HSE06 with spin–orbit coupling predicts that an AlP$_{1-x}$Sb$_x$ (x = 0.125)/MgS$_{1-x}$Te$_x$ (x = 0.125) heterostructure (substrate: GaAs(110)) has a valence band lineup (AlP$_{0.875}$Sb$_{0.125}$ measured from MgS$_{0.875}$Te$_{0.125}$) of 1.346 eV, a calculated energy gap of AlP$_{0.875}$Sb$_{0.125}$ of 1.683 eV and a calculated energy gap of MgS$_{0.875}$Te$_{0.125}$ of 3.440 eV.
HISS predicts that barium orthovanadate (No. 166) (r2SCAN-optimized structure) has a calculated smallest direct band-gap energy E$_g$,dir of 6.28 eV. Measurements on it find an optical gap of 4.0 eV (rhombohedral, fundamental absorption boundary, optical absorption).
r2SCAN meta-GGA predicts that Cr1 H5 Na2 (No. 62) has a ΔE$_{hull}$ of 6 meV atom⁻¹, a crystal binding energy relative to isolated atoms of 2.38 eV per atom and a crystal density of 2.01 g/cm^3.
r²SCAN with spin–orbit coupling gives p-type conduction in Ca1 Cu6 La4 S10 (No. 2) a Seebeck coefficient at 300 K and a carrier concentration of 1e+18 cm⁻³ of 514 uV/K, a Seebeck coefficient at 300 K and a carrier concentration of 1e+19 cm⁻³ of 319 uV/K, a Seebeck coefficient at 300 K and a carrier concentration of 1e+20 cm⁻³ of 155 uV/K and a Seebeck coefficient at 300 K and a carrier concentration of 1e+21 cm⁻³ of 55 uV/K.
r2SCAN meta-GGA predicts that tetragonal copper cadmium germanium selenide has a min. optical phonon freq. at Γ (imag. as negative) of 46.82 1/cm, a κ$_l$,avg (300 K) of 4.296 W/(m K), a lattice contribution to the thermal conductivity normal to the c axis at 300 K of 4.427 W/(m K), a lattice thermal conductivity parallel to c (300 K) of 4.034 W/(m K) and an isotropic average of the lattice thermal conductivity tensor at 300 K in the absence of isotopic disorder of 4.342 W/(m K).
r2SCAN meta-GGA gives TiAu4Al (Cmmm) a worst-axis resistivity scaling figure of merit ρ$_0$ × λ of 33.2 ×10⁻¹⁶ Ω m².
r2SCAN meta-GGA gives In1 Nd1 Ni2 (No. 51) a bare intraband plasma frequency ħω_p of 3.73 eV, an unscreened plasma energy (minimum over polarisation directions) of 3.26 eV, a lowest plasmon energy ħω_pl of 12.47 eV, a quasi-static Q$_{LSPR}$ (−ε$_1$/ε$_2$) at 633 nm of 0.12, a percentage of solar radiation absorbed by an opaque slab of 39 % and a visible light transmittance of a 10 nm film of 24 %.
PET-MAD-S 1.6+D3(BJ) (machine-learned potential) predicts that ordered W0.5Mo0.5AsBr (P3m1) ((0001) biaxial strain, ε∥ = +2%, ε⊥ = 0) has an energy relative to the unstrained structure of 10.43 meV atom⁻¹ and a direction-averaged in-plane stress σ$_{ip}$ (positive for tension) of 3.856 GPa.
r2SCAN meta-GGA gives Si2 Sr3 Zn2 (No. 12) a bare intraband plasma frequency ħω_p of 2.47 eV, an unscreened plasma energy (minimum over polarisation directions) of 1.98 eV, a lowest plasmon energy ħω_pl of 11.53 eV, a percentage of solar radiation absorbed by an opaque slab of 56 %, a visible light transmittance of a 10 nm film of 34 % and a hyperbolic bandwidth of 0.00 eV.
PET-OMat-S (machine-learned potential) predicts that Lu3 N2 Sn2 Ti1 (No. 156) has a min. optical phonon freq. at Γ (imag. as negative) of 49.64 1/cm.
r²SCAN with spin–orbit coupling gives Ba3 Li4 Sn8 (No. 12) (remark: The undoped crystal's own electrons and holes change the coefficient by 10 μV/K or more up to 10²⁰ per cm³ at 300 K, up to 10²¹ at 600 K and up to 10²¹ at 900 K, and the second set's often at heavier doping and lower temperature too. Those values, of which some even have their sign reversed, hang on the overlap, and on giving electrons and holes the same relaxation time. r2SCAN can close a real gap. HSE06 gives these bands no gap) an undoped σ/τ along the least conducting axis at 300 K of 25 ×10¹⁸ per Ω m s, an undoped σ/τ along the least conducting axis at 600 K of 26 ×10¹⁸ per Ω m s and an undoped σ/τ along the least conducting axis at 900 K of 28 ×10¹⁸ per Ω m s.
r²SCAN with spin–orbit coupling gives C$_{16}$H$_{28}$N$_2$O$_4$ (No. 2) an energy separation of the spin-split valence bands of 0.00 meV, a valence-band linear Rashba/Dresselhaus spin-splitting coefficient of 0.00 eV Å, a conduction band spin-splitting energy of 0.00 meV and a k-linear conduction-band spin-splitting coefficient of 0.00 eV Å.
r²SCAN with spin–orbit coupling gives Ir1 Mg2 Pt9 (No. 123) a magnetocrystalline anisotropy constant of 3.01 MJ/m³, a magnetocrystalline energy of 3.4 meV per magnetic atom and a spin-only magnetisation of 0.10 T.
r2SCAN meta-GGA predicts that Sc2Hf2C3 (C2/m) has an interband ε$_2$ at 3 eV of 8.3 and an interband ε$_2$ at 5 eV of 7.4.
r2SCAN meta-GGA gives Cu1 Pb1 Tb1 (No. 186) a 6p orbital population per Pb atom (occupied states) of 3.2 and an E$_F$-referenced center of mass of the occupied Pb 6p partial DOS of -2.68 eV.
r2SCAN meta-GGA gives O8 Pm1 Se2 Tl1 (No. 12) an electron mass parallel to the b-axis of 0.57 m_0, an electron m* at 20° relative to [10−1] of 0.86 m_0 and an effective electron mass at 22° to the ab-plane normal of 1.6 m_0.